Crystal & Space group & Theory & Result \\
\hline
ordered Ge$_{0.25}$Si$_{0.75}$ & R3m, #160 & SCAN & conventional cell volume (hexagonal axes) 248.0 Å³; number of atoms in the cell 12 \\
1T-HfS$_2$ & P$\bar{3}$m1, #164 & PET-OMat-S+D3(BJ) (machine-learned potential) & cell volume (Z = 1) 64.49 Å³ \\
Li$_3$Mn$_3$TiO$_8$ & P$\bar{1}$, #2 & r2SCAN+U & unit cell volume 148.8 Å³; number of formula units Z 1 \\
Nb2Se5 & Pmm2 & PBEsol & cell volume V (14 atoms) 357.4 Å³ \\
SrPtH$_4$ & Immm, #71 & MACE-MPA-0 (machine-learned potential) & conventional cell volume (12 atoms) 151.7 Å³; volume per atom 12.64 Å³ \\
SnGeSi6 & Pm & GFN1-xTB (tight binding) & unit cell volume 186.1 Å³; number of formula units Z 1; volume per atom 23.26 Å³ \\
Ba$_3$Ga$_2$Ge$_2$ & Immm, #71 & HISS & unit-cell volume 435.5 Å³; number of formula units Z 2 \\
VRh & Cmmm, #65 & r2SCAN+SOC & conventional cell volume (Z = 4) 107.1 Å³ \\
Mg$_2$GaSbN$_4$ & Pmn2$_1$, #31 & r2SCAN & unit cell volume 205.5 Å³; number of formula units Z 2 \\
cubic BaNbO$_3$ & - & mBEEF & unit cell volume (Z = 1) 68.82 Å³ \\
CdGeTe2 & P3m1 & r2SCAN+rVV10 & unit cell volume (Z = 1) 123.0 Å³; volume per atom 30.75 Å³ \\
Sc$_2$B & Fd$\bar{3}$m, #227 & r2SCAN & volume of the unit cell 1024 Å³; number of atoms in the cell 48 \\
Sr$_2$LaTaO$_6$ & Pmm2, #25 & SevenNet-l3i5 (machine-learned potential) & unit-cell volume 178.6 Å³; number of formula units Z 1 \\
Ni$_4$ZnGaN$_2$ & P$\bar{6}$m2, #187 & PET-OMat-S (machine-learned potential) & unit-cell volume 85.93 Å³; number of formula units Z 1 \\
MgCd3Se4 & Cm & r2SCAN & cell volume V (16 atoms) 451.7 Å³ \\
Ca3PCl3 & Pm-3m & revTPSS & unit cell volume (7 atoms) 184.1 Å³; volume per atom 26.30 Å³ \\